Simulation summary

We ran r2SCAN meta-GGA on the (010) surface of CuCo3(PO4)4 (Pm) (ending in 2 O over Co2P2O4, 2 O and 2 O and, on the other side, ending in O over O and CuCoP2O4) and found that its mean surface excess energy per unit area is 0.35 J/m² and its average isotropic surface stress (positive = tensile) is 0.7 N/m.

When ZrFe2Pd8 (C2/m) is calculated with r2SCAN meta-GGA, the N_4d(EF) of Zr in states/(eV·Zr atom) is 0.61, the N_3d(EF) of Fe in states/(eV·Fe atom) is 0.79 and the N_4d(EF) of Pd in states/(eV·Pd atom) is 0.27.

When monolayer PtTeS stacked on monolayer Bi2Te2Se is calculated with r2SCAN+rVV10, the interfacial binding energy (Eb) is 15.43 meV/Å², the van der Waals gap is 3.341 Å and the interfacial dipole is 0.357 eV.

When a (001)-oriented surface of La3Rh4P4 (Immm) is calculated with the study of adsorption in the RPA (on RPBE's orbitals and structures), the RPA site-preference energy of CO (top minus best other site) is -0.57 eV.

We ran r2SCAN+rVV10 on AlAsO4 (P2/c) and found that its net spin moment is 0.00 μB per atom.

We ran r2SCAN meta-GGA on Zr6ON (R32) and found that its Drude plasma energy is 2.0 eV, its rms electron speed at EF is 0.19 ×10⁶ m/s, its logarithmic average phonon frequency ω_log is 20 meV, its ħω̄_2 is 25 meV, its λ⟨ω²⟩ is 330 meV² and its median phonon energy weighted by α²F(ω)/ω is 20 meV.

When Cu2CoGa (P4/mmm) is calculated with r2SCAN meta-GGA, the unsigned quadrupole coupling constant (QCC) of Co is 30.7 MHz, the highest nuclear quadrupole resonance frequency of cobalt is 6.58 MHz, the electric field gradient Vzz at Ga is 2.50 ×10²¹ V/m², the ηQ(Ga) is 0.00, the unsigned quadrupole coupling constant (QCC) of Ga is 10.3 MHz and the highest nuclear quadrupole resonance frequency of gallium is 5.16 MHz.

We ran r2SCAN+rVV10 on BaErCuSe3 (Cmcm) and found that its electron band mass is 0.55 m_e.

When Ta3NbAs4 (C2) is calculated with r2SCAN meta-GGA, the mean bond length at the Ta site for 6-fold coordination is 2.618 Å and the mean bond length at the Nb site for 6-fold coordination is 2.621 Å.

We ran HSE06+BSE on alpha-CF4 (at 6 GPa) and found that its binding energy Eb of the lowest-energy direct exciton is 3.391 eV, its spectral position of the lowest-energy bright exciton is 10.31 eV and its BSE refractive index at 589 nm is 1.416.

When Rb2U3TaO12 (C2/m) is calculated with r2SCAN+U, the energy above the convex hull is 44 meV per atom and the crystallographic density Dx is 6.29 g/cm^3.

We ran r2SCAN meta-GGA on Cu3RuO6 (R-3) and found that its C15 is -9.6 GPa.

We ran HSE06 hybrid DFT on substitutional N on the Si site at the CoSi2(001)/Si(001) interface, sevenfold structure (areal density 1.69 × 10¹⁴ cm⁻²) (remark: another sort of site lies lower; a lone dopant may differ; an idealized interface; the same calculation in r2SCAN failed its lab check) and found that its n-type Schottky barrier height is 0.62 eV and its Schottky barrier height to p-type material, φBp is 0.53 eV.

We ran rSCAN on delafossite AgInO2 (R-3m) (-2% uniaxial strain along [11-20]) and found that its energy relative to the unstrained structure is 2.905 meV per atom and its tension-positive uniaxial stress is -2.970 GPa.

We ran r2SCAN+rVV10 on C8H10BaN2O7 (C2/c) and found that its Pugh ratio (K/G) is 2.54, its longitudinal elastic wave velocity (vl) is 4.56 km/s, its transverse sound velocity is 2.32 km/s, its Debye-averaged speed of sound is 2.60 km/s, its Debye characteristic temperature is 365 K and its theoretical minimum κL is 1.1 W/mK.

We ran r2SCAN meta-GGA on YMgGa (P63/mmc) and found that its N_4d(EF) of Y in states/(eV·Y atom) is 0.30, its N_4s(EF) of Ga in states/(eV·Ga atom) is 0.004 and its N_4p(EF) of Ga in states/(eV·Ga atom) is 0.12.